formula, symmetry, method, result
ThSiSe, I4/mmm, PBEsol, unit cell volume 273.3 Å³; number of formula units Z 4
ZrFeGa₅, P4/mmm, WC, unit cell volume (7 atoms) 111.0 Å³; volume per atom 15.86 Å³